Calculated properties

InTaO4 (F-43m) by DFT (PBEsol) → wavenumber of the lowest-lying optical phonon at the Brillouin zone centre (negative if imaginary) 19.94 1/cm, mean electronic dielectric constant ε∞ 2.306, mean long-wavelength refractive index 1.518, birefringence (ne − no) 0.000
Ag2Cd2In2TeSe5 (No. 1) by r2SCAN meta-GGA → wavenumber of the lowest-lying optical phonon at the Brillouin zone centre (negative if imaginary) 26.87 1/cm
calcium cobalt oxide Ca3CoO (No. 221) by HSE06 hybrid DFT (remark: doubtful) → wavenumber of the lowest-lying optical phonon at the Brillouin zone centre (negative if imaginary) 111.4 1/cm
vanadium selenide VSe (No. 194), under biaxial strain of -0.8% in the (0001) plane by DFT (PBEsol) (remark: not the ground state) → wavenumber of the lowest-lying optical phonon at the Brillouin zone centre (negative if imaginary) 151.6 1/cm
Zr2SeS (No. 74) by DFT (PBEsol) → wavenumber of the lowest-lying optical phonon at the Brillouin zone centre (negative if imaginary) 40.95 1/cm
Ag2Te3 (R-3m) by HSE06+D3(BJ) → wavenumber of the lowest-lying optical phonon at the Brillouin zone centre (negative if imaginary) -57.73 1/cm
Ni-Au-Al compound Ni2AuAl4 (No. 166) by DFT (PBEsol) → wavenumber of the lowest-lying optical phonon at the Brillouin zone centre (negative if imaginary) 93.37 1/cm
RbMg4P2As (No. 123), [100] axis strained uniaxially by +1.2% by DFT-LDA → wavenumber of the lowest-lying optical phonon at the Brillouin zone centre (negative if imaginary) 35.34 1/cm
BiSbAlS4Br (No. 8), under biaxial strain of -0.8% in the (001) plane by rVV10 → wavenumber of the lowest-lying optical phonon at the Brillouin zone centre (negative if imaginary) 50.64 1/cm
PtCoO2 delafossite, +2.4% biaxial strain in (0001), no Poisson relaxation by HSE06 hybrid DFT → wavenumber of the lowest-lying optical phonon at the Brillouin zone centre (negative if imaginary) 166.8 1/cm
CO2 (Pa-3) by r²SCAN+D3(BJ) → wavenumber of the lowest-lying optical phonon at the Brillouin zone centre (negative if imaginary) 73.44 1/cm
Ga4BP4Sb (No. 160), P = 12 GPa by PET-OMAD-S (machine-learned potential) → wavenumber of the lowest-lying optical phonon at the Brillouin zone centre (negative if imaginary) 20.51 1/cm
LiCaAs (P63/mmc) by DFT (PBEsol) → wavenumber of the lowest-lying optical phonon at the Brillouin zone centre (negative if imaginary) 58.02 1/cm
Ti-Pt compound Ti3Pt (No. 223), under +1.5% shear between [001] and [110] by r2SCAN meta-GGA → wavenumber of the lowest-lying optical phonon at the Brillouin zone centre (negative if imaginary) 115.3 1/cm
TaNb2Au6 (R-3m) by DFT (PBEsol) → wavenumber of the lowest-lying optical phonon at the Brillouin zone centre (negative if imaginary) 52.97 1/cm
AlBN2 (No. 160), P = 1.5 GPa by DFT (PBEsol) → wavenumber of the lowest-lying optical phonon at the Brillouin zone centre (negative if imaginary) 300.8 1/cm, Tr(κL)/3 at room temperature 35.15 W/mK, κL (⊥ c, 300 K) 31.35 W/mK, average κL at room temperature (isotopically pure) 35.61 W/mK